* Sr$_{2}$Sn$_{2}$N [P2$_{1}$/m, no. 11]: r²SCAN+rVV10 absorption cross section per unit volume of a small sphere in water from 400 to 700 nm 12 μm²/μm³, absorption cross section per unit volume of a small sphere in water from 700 to 1350 nm 4.1 μm²/μm³
* Au4GaGe [P2/m]: DFT-r2SCAN absorption cross section per unit volume of a small sphere in water from 400 to 700 nm 14 μm²/μm³, absorption cross section per unit volume of a small sphere in water from 700 to 1350 nm 2.8 μm²/μm³
* CuAu$_{4}$Al [Cmmm, no. 65]: DFT-r2SCAN absorption cross section per unit volume of a small sphere in water from 400 to 700 nm 25 μm²/μm³, absorption cross section per unit volume of a small sphere in water from 700 to 1350 nm 1.5 μm²/μm³
* PdCu2Zn [P4/mmm]: DFT-r2SCAN absorption cross section per unit volume of a small sphere in water from 400 to 700 nm 20 μm²/μm³, absorption cross section per unit volume of a small sphere in water from 700 to 1350 nm 4.0 μm²/μm³
* Ba$_{2}$ZnN [Pnma, no. 62]: r²SCAN+rVV10 absorption cross section per unit volume of a small sphere in water from 400 to 700 nm 21 μm²/μm³, absorption cross section per unit volume of a small sphere in water from 700 to 1350 nm 13 μm²/μm³
* Ga$_{4}$Al$_{2}$Bi [C2/m, no. 12]: DFT-r2SCAN absorption cross section per unit volume of a small sphere in water from 400 to 700 nm 4.2 μm²/μm³, absorption cross section per unit volume of a small sphere in water from 700 to 1350 nm 1.1 μm²/μm³
* Zr$_{2}$PdSb$_{3}$ [P$\bar{4}$m2, no. 115]: DFT-r2SCAN absorption cross section per unit volume of a small sphere in water from 400 to 700 nm 14 μm²/μm³, absorption cross section per unit volume of a small sphere in water from 700 to 1350 nm 5.4 μm²/μm³
* Y$_{2}$MgRu$_{2}$ [P4/mbm, no. 127]: DFT-r2SCAN absorption cross section per unit volume of a small sphere in water from 400 to 700 nm 12 μm²/μm³, absorption cross section per unit volume of a small sphere in water from 700 to 1350 nm 4.1 μm²/μm³
* BaAu2Al2 [I4/mmm]: DFT-r2SCAN absorption cross section per unit volume of a small sphere in water from 400 to 700 nm 17 μm²/μm³, absorption cross section per unit volume of a small sphere in water from 700 to 1350 nm 5.9 μm²/μm³
* SrMgNi$_{2}$In$_{4}$ [Amm2, no. 38]: DFT-r2SCAN absorption cross section per unit volume of a small sphere in water from 400 to 700 nm 15 μm²/μm³, absorption cross section per unit volume of a small sphere in water from 700 to 1350 nm 5.6 μm²/μm³
* SrZn$_{11}$ [I4$_{1}$/amd, no. 141]: DFT-r2SCAN absorption cross section per unit volume of a small sphere in water from 400 to 700 nm 7.8 μm²/μm³, absorption cross section per unit volume of a small sphere in water from 700 to 1350 nm 2.4 μm²/μm³
* TiRhPdAu [Pmmm]: DFT-r2SCAN absorption cross section per unit volume of a small sphere in water from 400 to 700 nm 7.8 μm²/μm³, absorption cross section per unit volume of a small sphere in water from 700 to 1350 nm 1.7 μm²/μm³
* MgIn2GaSn2 [Ibam]: DFT-r2SCAN absorption cross section per unit volume of a small sphere in water from 400 to 700 nm 7.4 μm²/μm³, absorption cross section per unit volume of a small sphere in water from 700 to 1350 nm 2.0 μm²/μm³
* Y$_{2}$Pd$_{4}$Au$_{3}$ [C2/m, no. 12]: DFT-r2SCAN absorption cross section per unit volume of a small sphere in water from 400 to 700 nm 17 μm²/μm³, absorption cross section per unit volume of a small sphere in water from 700 to 1350 nm 6.3 μm²/μm³
* IrCoTe4 [P2/m, monoclinic]: r²SCAN+rVV10 absorption cross section per unit volume of a small sphere in water from 400 to 700 nm 17 μm²/μm³, absorption cross section per unit volume of a small sphere in water from 700 to 1350 nm 6.5 μm²/μm³
* Ag$_{2}$Zn$_{3}$Al$_{7}$ [P2/m, no. 10]: DFT-r2SCAN absorption cross section per unit volume of a small sphere in water from 400 to 700 nm 5.0 μm²/μm³, absorption cross section per unit volume of a small sphere in water from 700 to 1350 nm 1.6 μm²/μm³